Calculated properties

[HSE06] SrInAlTe4 in P4/nbm: unit cell volume = 496.8 Å³, number of atoms in the cell = 14
[r2SCAN] Sr2Pt3AgGe4 in P-4m2: volume of the unit cell (Z = 1) = 200.6 Å³
[r2SCAN+rVV10] orthorhombic GaPoBr in Pnnm: volume of the conventional unit cell = 383.6 Å³, number of formula units Z = 4
[BEEF-vdW] ZrWSn2Se8 in C2/m: unit cell volume = 667.4 Å³, number of atoms in the cell = 24
[PBEsol] NaScZr2O6 in P4/mmm: unit-cell volume = 131.8 Å³, number of atoms in the cell = 10
[PET-OMAD-S (machine-learned potential)] tetragonal KSrBr3 in P4/mbm: unit cell volume = 374.7 Å³, number of formula units Z = 2, volume per atom = 37.47 Å³
[PET-OMat-S (machine-learned potential)] monoclinic La2Mo2C3 in C2/m: unit cell volume (14 atoms) = 232.4 Å³, volume per atom = 16.60 Å³
[PBEsol] monoclinic Li5CuO4 in C2/m: volume of the conventional unit cell (Z = 2) = 188.1 Å³, volume per atom = 9.404 Å³
[r2SCAN] TaNi3Pt4 in I4/mmm: volume of the conventional unit cell = 221.4 Å³, number of atoms in the cell = 16, volume per atom = 13.84 Å³
[r2SCAN] rhombohedral TeSe2 in R-3: cell volume V (hexagonal axes, Z = 9) = 797.9 Å³
[rev-vdW-DF2] orthorhombic FeAlO2Cl2 in Pmm2 (remark: not the ground state): volume of the conventional unit cell = 92.42 Å³, number of formula units Z = 1
[r2SCAN+rVV10] monoclinic bismuth scandate: unit-cell volume = 542.0 Å³, number of formula units Z = 8
[MACE-MPA-0 (machine-learned potential)] BeZnSeTe in R3m: unit cell volume (hexagonal axes) = 279.1 Å³, number of formula units Z = 3
[PET-OMat-S (machine-learned potential)] zinc-blende beryllia: unit-cell volume = 56.53 Å³, number of atoms in the cell = 8
[PBEsol] orthorhombic YRu2BP in Cmcm: cell volume V = 293.8 Å³, number of formula units Z = 4
[r2SCAN] orthorhombic LuNbN2 in Pnma: unit cell volume (Z = 4) = 193.1 Å³